{"formula": "LaSc2NO2", "sg": "P-3m1", "xc": "WC", "unit-cell volume (6 atoms) [Å³]": 75.77}